DFT results

amorphous In61Hf28W11 oxide | r²SCAN (remark: a learned potential made the glass) | static relative permittivity 17.070
Fr2NaYF6 in Fm-3m | r²SCAN | hull distance 0.0 meV atom⁻¹ | crystal density 5.84 g/cm³ | energy of formation including the spin-orbit interaction -3.560 eV/atom
Ru4NiCo3 in Im-3m, No. 229 | r²SCAN | net magnetization 1.42 μB per atom
CoTeSe2 in P21/m, No. 11 | HSE06 | theoretical Eg^SOC 0.00 eV
Zn2Te3O8 in C2/c, No. 15, Sb incorporated on the Te sublattice (Sb_Te), 8f lattice site located at 0.14, 0.2, 0.05 | HSE06 | (+/-) transition level above the valence band 1.63 eV | (+/-) transition level below the conduction band 3.12 eV
Be4CsSb3 in P4/mmm, No. 123 | r²SCAN+D4 | N(E) within ~0.2 eV of EF 0.043 states/eV per atom
CoAgCa2N2 in Pmmm, No. 47 | HSE06 | theoretical Eg (direct) 1.05 eV
Ba2GeAsP in P21/m, No. 11 | r²SCAN+rVV10 | mean atoms-in-molecules (AIM) basin volume for Ba 28.9 Å3 | mean atoms-in-molecules (AIM) basin volume for Ge 22.7 Å3 | mean atoms-in-molecules (AIM) basin volume for As 40.3 Å3 | mean atoms-in-molecules (AIM) basin volume for P 32.1 Å3
Ir2Th3Ge4 in C2/m, No. 12 | r²SCAN | interband ε2 at 3 eV 16 | interband ε2 at 5 eV 12
InAg2Cs in Pmmn, No. 59, (001) face | r²SCAN | vacuum work function 1.50 eV
SnPd6Ti in P4/mmm, No. 123 | r²SCAN | interband ε2 at 0.5 eV 20 | interband ε2 at 0.75 eV 40 | interband ε2 at 1 eV 56 | interband ε2 at 1.25 eV 47 | interband ε2 at 1.5 eV 46 | interband ε2 at 2 eV 43
BaZn2B2O6 in P-1, No. 2 | r²SCAN | band gap pressure coefficient 56.6 meV/GPa | theoretical band-gap deformation potential dE_g/d ln V -3.71 eV | theoretical V(∂Eg^dir/∂V) -2.97 eV | bulk modulus of elasticity 65.4 GPa
CoNb2O6 (cobalt niobate) in P42/mnm, No. 136 | r²SCAN+U | net magnetization 0.00 μB per atom
NbLa2LiO6 in R3, No. 146 | PBEsol | hole effective mass (harmonic mean over directions) 1.435 mₑ
orthorhombic TiGe2(010)/PbFCl-type BaHCl(001) interface | r²SCAN+rVV10 (remark: this method failed a lab check: work of separation) | W_sep 0.41 J/m^2
Fe17La2 in R-3m, No. 166, biaxially strained by +2% in the (0001) plane, cell otherwise fixed | HSE06 | net magnetization 2.41 μB per atom